Calculated properties

Task: estimate the r2SCAN result for Au2SbSe [Cm].
Answer: interband ε2 (0.5 eV) 25, interband ε2 (0.75 eV) 19, interband ε2 (1 eV) 15, interband ε2 (1.25 eV) 13, interband ε2 (1.5 eV) 12 and interband ε2 (2 eV) 14

Q: What does r2SCAN give for ZrCa2F8 [I-42m, No. 121]?
A: The electron mass (in the ab plane) is 13 m_e and the electron mass (along c) is 8.3 m_e.

Task: estimate the PET-OMAD-S (machine-learned potential) result for SrCdO2 [R-3m].
Answer: volume 14.6 Å³ per atom

Task: estimate the HSE06 result for Ba2VS4 [Pnma].
Answer: calculated least direct gap 1.38 eV

Q: What does r2SCAN+rVV10 give for AuAgRb4Sb2 [C2/m, No. 12]?
A: The electrons per atom (filled shells, Rb 4p) is 6.0, the band centre from the valence band top (filled shells, Rb 4p) is -12.00 eV, the electrons per atom (filled shells, Ag 4d) is 9.9, the band centre from the valence band top (filled shells, Ag 4d) is -3.97 eV, the electrons per atom (filled shells, Au 5d) is 9.8 and the band centre from the valence band top (filled shells, Au 5d) is -3.48 eV.

Q: What does r2SCAN give for a random alloy of TaSbO5 [C2/c]?
A: The mean nearest neighbour distances (Ta–O) is 2.00 Å and the mean nearest neighbour distances (Sb–O) is 1.99 Å.

Q: What does r2SCAN give for Hf4MnN2 [Cmcm]?
A: The plasma frequency is 2.55 eV, the rms Fermi velocity is 3.08 ×10⁵ m/s, the resistivity times mean free path is 25.5 ×10⁻¹⁶ Ω m², the lowest plasma frequency is 1.32 eV, the highest plasma frequency is 3.86 eV and the resistivity times mean free path along best axis is 11.7 ×10⁻¹⁶ Ω m².

Task: estimate the r2SCAN result for TiPdSr2O6 [P2_1/c, No. 14].
Answer: energy above hull 4 meV/atom, cohesive energy 5.48 eV/atom and density 5.90 g/cm³

Task: estimate the r2SCAN with HSE06 band edges result for the V_Se defect in ordered Cd0.2Zn0.8Se [R3m, No. 160] (3a site at (0, 0, 0.64)).
Answer: transition level above valence band (+2/0) 0.28 eV and transition level below conduction band (+2/0) 1.62 eV

Q: What does PBEsol give for CoAgP [P4/nmm, No. 129]?
A: The net moment is 0.15 μB per atom.

Q: What does Meep, on r2SCAN with the gap of HSE06 give for Gd3ONSe2 [C2/m, No. 12]?
A: The wire-grid extinction ratio at 365 nm is 3.8 dB and the wire-grid transmittance at 365 nm is 90 %.

Q: What does r2SCAN with HSE06 band edges give for the V_Se defect in AlAgSeS [Cc, No. 9] (under the most favorable growth conditions for the defect)?
A: The formation energy with Fermi level at valence band top (charge +2) is 0.46 eV, the formation energy with Fermi level at valence band top (charge +1) is 2.28 eV, the formation energy with Fermi level at valence band top (charge 0) is 2.14 eV, the formation energy with Fermi level at valence band top (charge -1) is 4.34 eV and the formation energy with Fermi level at valence band top (charge -2) is 7.10 eV.

Task: estimate the r2SCAN+rVV10 shifted to the HSE06 gap result for UCsS3 [Pm-3m, No. 221].
Answer: direct absorption at 589 nm 27 per μm and efficiency of an ideal solar cell 0.5 μm thick by direct absorption 31.4 %

Task: estimate the r2SCAN+rVV10 result for molybdenum monocarbide (10−11) covered by silver(111).
Answer: work of separation 2.35 J/m², work of adhesion (at most twice the metal's surface energy) 2.35 J/m², contact angle 26 degrees and spacing 2.38 Å

Task: estimate the r2SCAN result for Fe3Co7Pd2 [Pmmm].
Answer: lattice constant a 2.571 Å, lattice constant b 7.136 Å and lattice constant c 7.745 Å

Q: What does r2SCAN give for Mg2SiO4 [Fd-3m] (at 300 K)?
A: The cubic forces at classical thermal displacements percent of harmonic is 13, the four phonon percent of heat carrying phonons scattering is 4 and the tunnelling percent of conductivity is 2.

Task: estimate the r2SCAN+rVV10 result for Mo9S2 [I4/mmm].
Answer: energy of formation -0.13 eV per atom

Q: What does r2SCAN+rVV10 give for Ga2Hg2Br7 [Cm, No. 8]?
A: The band centre from the Fermi level (filled shells, Br 4p) is -3.29 eV.

Q: What does r2SCAN give for IrPd2Ga2 [Cmmm]?
A: The nearest neighbours (Pd–Ga) is 2.55 Å and the nearest neighbours (Ir–Ga) is 2.63 Å.

Task: estimate the PBEsol result for the Pb_Ga defect in GaRu5Ti4 [P4/mmm, No. 123] (1 of 4 replaced) (remark: doubtful).
Answer: substitution energy 2.23 eV

Task: estimate the r2SCAN shifted to the HSE06 gap result for CuNaKP [P2_1/m, No. 11].
Answer: calculated onset above band gap 0.48 eV, onset of direct absorption at 10 per μm 2.10 eV and efficiency of an ideal solar cell 0.5 μm thick by direct absorption 16.3 %

Task: estimate the HSE06 result for the Hf_i defect in HfO2 [P4_2/nmc, No. 137] (remark: further charges may be stable).
Answer: emission width at 300 K (hole capture at charge +3) 0.60 eV

Q: What does r2SCAN+rVV10 give for GaBiO3 [R-3, No. 148]?
A: The electron mass (in the ab plane) is 0.88 m_e and the electron mass (along c) is 2.0 m_e.

Task: estimate the vdW-DF-C09 result for Ni3SnS4 [P-43m, No. 215] (remark: without LO-TO splitting).
Answer: top optical phonon 329 cm⁻¹

Task: estimate the HSE06 result for K4VCl6 [P4/mnc].
Answer: calculated band gap 4.32 eV

Q: What does r2SCAN+rVV10+SOC give for ordered AuAlSe0.5S1.5 [Pm, No. 6]?
A: The energy of formation is -0.77 eV per atom.

Q: What does r2SCAN give for LuYO4 [Cm, No. 8]?
A: The electron density of states mass is 7.8 m_e, the effective density of conduction states at 300 K is 5.5e+20 per cm³, the distance to the next conduction band is 0.25 eV, the hole mass is 2.3 m_e, the hole density of states mass is 4.1 m_e and the effective density of valence states at 300 K is 2.1e+20 per cm³.

Task: estimate the PBEsol result for In3GaAlSb5 [Imm2].
Answer: volume 32.3 Å³ per atom

Task: estimate the PBEsol result for RuAsS [P2_1/c, No. 14] (in the unit cell of RuAsSe).
Answer: lowest optical phonon at the zone centre (negative if imaginary) 129.8 cm⁻¹

Task: estimate the r2SCAN+rVV10 result for HgNa6Br6Cl2 [Fm-3m, No. 225].
Answer: nearest neighbours (Hg–Br) 2.83 Å and nearest neighbours (Na–Cl) 2.89 Å

Task: estimate the r2SCAN result for Al2ZnSe2S2(100) [C2, No. 5].
Answer: surface ionization energy 6.24 eV

Task: estimate the r2SCAN+rVV10 result for KHC2O4 [P2_1/c, No. 14].
Answer: vibrational free energy (50 K) 130 meV/atom, vibrational free energy (100 K) 127 meV/atom, vibrational free energy (200 K) 117 meV/atom, vibrational free energy (298 K) 101 meV/atom, vibrational free energy (600 K) 26 meV/atom and vibrational free energy (1000 K) -120 meV/atom